Within r²SCAN, orthorhombic Ti$_3$Nb$_2$MoB$_4$ in Amm2 is found to have an imaginary part of the interband dielectric function at 3 eV of 16 and an imaginary part of the interband dielectric function at 5 eV of 12.

Within LDA, hexagonal RbLaO$_2$ in P6$_3$/mmc is found to have a directionally averaged hole effective mass (harmonic mean) of 1.557 mₑ.

Within PET-OMat-S (machine-learned potential), orthorhombic Gd$_3$RuO$_7$ in Cmcm (-2.25% (010) biaxial strain) is found to have a strain energy of 13.84 meV atom⁻¹ and a ⟨σ$_∥$⟩ (tension positive) of -7.509 GPa.

Within r2SCAN with HSE06 band edges, V$_{\mathrm{W}}$ in monoclinic ZnWO$_4$ (zinc tungstate) in P2/c (remark: further charges may be stable) is found to have a FWHM at 300 K of the luminescence from hole capture by a centre of charge -2 of 0.56 eV.

LaP2 in Cc was studied in r²SCAN, where its barrier height for polarisation switching, upper bound equals 235 meV atom⁻¹, its upper limit on the depth of the polar energy well equals 235 meV atom⁻¹ and its energy difference ΔE (non-polar reference minus polar structure) equals 235 meV atom⁻¹.

ZrVI6 in P-31m was studied in PET-OMat-S+D3(BJ) (machine-learned potential) (remark: not the ground state), where its lowest zone-centre optic mode frequency (negative when imaginary) equals 53.60 cm^-1.

orthorhombic NiPt(NH$_3$)$_4$(C$_2$O$_4$)$_2$·4H$_2$O in I222 was studied in r2SCAN+U+rVV10, where its volume magnetization μ$_{0M}$ equals 0.062 T.

Within r2SCAN with HSE06 band edges, Ir/ZnTe(001) (remark: this method failed a lab check: a barrier's change between two contacts on one III–V crystal; this method failed a lab check: a barrier's change between two nitrides or other such compounds on Si or Ge) is found to have an n-SBH of 1.52 eV and a p-SBH of 0.44 eV.

triclinic CsAs$_2$S$_4$ in P-1 was studied in r2SCAN+rVV10 shifted to the HSE06 gap, where its refractive index in the long-wavelength limit equals 2.63, its ε$_∞$ equals 6.93, its n(589 nm) equals 2.92, its zero-frequency electronic birefringence Δn(0) equals 0.614, its optical birefringence at 589 nm equals 0.881 and its Abbe's number equals 5.9.

Within r²SCAN, orthorhombic FePt$_2$ in Cmcm is found to have a plasma frequency of 4.80 eV, a r.m.s. Fermi speed of 4.47 ×10⁵ m/s, a bulk resistivity × electron mean free path of 11.7 ×10⁻¹⁶ Ω m², a lowest free-carrier plasma energy of 4.53 eV, a largest principal value of ω$_p$ of 4.94 eV and a resistivity–mean free path product along the best axis of 10.3 ×10⁻¹⁶ Ω m².

tetragonal Ni$_5$GeAl in P4/mmm was studied in PET-OMat-S (machine-learned potential), where its lowest zone-centre optic mode frequency (negative when imaginary) equals 121.0 cm^-1.

orthorhombic BaInAs (100) in Pnma (7.8 Å thick film) was studied in PET-OMat-S (machine-learned potential), where its surface energy equals 0.6 J/m^2.

orthorhombic Rh$_6$AuGa$_5$ in Cmmm was studied in r²SCAN, where its plasma frequency equals 4.05 eV, its r.m.s. Fermi speed equals 6.18 ×10⁵ m/s, its bulk resistivity × electron mean free path equals 21.7 ×10⁻¹⁶ Ω m², its lowest free-carrier plasma energy equals 3.88 eV, its largest principal value of ω$_p$ equals 4.21 eV and its resistivity–mean free path product along the best axis equals 20.7 ×10⁻¹⁶ Ω m².

Sr2AuN in R-3m was studied in PET-OMat-S (machine-learned potential) (remark: without LO-TO splitting), where its ω$_{max}$(Γ) equals 344 cm^-1.

Within WC, orthorhombic PdPtNi$_4$B$_2$ in Amm2 (+1.6% (001) biaxial strain) is found to have an electronic DOS in a window of about ±0.2 eV centered on the Fermi energy of 0.685 states/eV per atom.

Within PBEsol+DMFT at 600 K with a fixed double counting, NiTi7N8 in P21/m (double counting: fixed, bands: pbesol, kelvin: 600) is found to have a percentage of magnetic-ion-derived states at the poorer edge of the DMFT gap E$_g$, reported as 0 if E$_g$ is zero or set by a wide band of 0.00 %.

Within r²SCAN, orthorhombic Ca$_2$LaAu in Cmcm is found to have a volume per atom of 33 Å3/atom.

Within r2SCAN+rVV10, tetragonal Ga$_2$SnBi$_2$ in P4/mbm is found to have a mean Ga Bader volume of 21.0 Å^3, a mean Sn Bader volume of 30.4 Å^3 and a mean Bi Bader volume of 30.4 Å^3.

Within r2SCAN with HSE06 band edges, interstitial H in Cu6SnWS8 in F-43m is found to have a FWHM at 300 K of the luminescence from hole capture by a centre of charge -1 of 0.20 eV.

Within r²SCAN, ScFe2Si2 in I4/mmm is found to have a net magnetic moment μ of 1.0 μ_B/atom.

Within r2SCAN+U, triclinic LaNiO$_2$(O$_2$) in P-1 is found to have an energy above the convex hull of 169 meV atom⁻¹ and a mass per unit volume of 5.62 g/cm3.

Within r²SCAN, hexagonal RhIrCu in P6$_3$mc is found to have a ρλ along the worst axis of 8.67 ×10⁻¹⁶ Ω m².

The (001) surface of BaCr(PO4)2 in C2/m (ending in half a plane of Ba over O, from the bulk band edges) was studied in r²SCAN, where its VBM depth below vacuum equals 3.7 eV.

A sheet of monoclinic Pt$_2$SSe$_2$Te in P2$_1$ (2-layer stack) was studied in r2SCAN+rVV10, where its directionally averaged hole effective mass (harmonic mean) equals 0.883 mₑ.